First-principles data

wurtsalt ZnZrN2, biaxially strained by +3% in the (0001) plane / r²SCAN / strain normal to the (0001) plane -1.552 %
Ni5AuSn6 in R-3, rhombohedral, biaxially strained by -2.25% in the (0001) plane / r²SCAN / strain normal to the (0001) plane 2.356 %